Calculations on Fe1 Na1 O4 P1 (space group Pna2_1) with r²SCAN+U, with HSE06's ε∞ yield a static dielectric constant of 6.
Calculations on Br7 Cs1 Ge2 Rb2 (space group C2/m) with r²SCAN+rVV10 yield a volume per atom of 35 Å³ per atom.
Calculations on Cd1 I4 Li2 (space group C2/m) with GW (G₀W₀@r²SCAN) yield a computed lowest direct bandgap of 4.128 eV.
With HSE06, we obtain for Cu2 S2 Si1 Te2 Zn1 (space group P1) a computed energy band gap of 2.1 eV.